Calculated properties

At the AM05 level, Pb2H2O2ClBr (P3m1, No. 156) shows a cell volume of 154.9 Å³, a number of atoms in the cell of 8 and a volume per atom of 19.37 Å³.
According to r2SCAN, Mo2GaC MAX phase (P63/mmc) has a cell volume (8 atoms) of 105.9 Å³ and a volume per atom of 13.24 Å³.
According to r2SCAN+rVV10, Al2AsSe4 (P4/nnc, No. 126) has a cell volume of 697.5 Å³ and a number of atoms in the cell of 28.
According to LDA, SrMgCu (P4/nmm, No. 129) has a cell volume (Z = 2) of 143.0 Å³.